Simulation summary

| formula | space group | system | method | remark | result |
|---|---|---|---|---|---|
| Mo2RuSe4 | P-1 | F dopant on a Se site, site 2i at 0.28 0.79 0.78, in the growth that favours it most | r²SCAN with HSE06 band edges | further charges may be stable | formation energy at the VBM for charge state +1 0.67 eV; formation energy at the VBM for charge state 0 1.32 eV |
| In(101) on BaO-ended BaTiO3(001) (cubic perovskite structure) | - | - | r²SCAN+rVV10 | this method failed a lab check: a work of adhesion's change between two substrates | interfacial work of separation 0.58 J m-2; work of adhesion (capped at twice the metal surface energy) 0.58 J m-2; wetting angle 83 ° |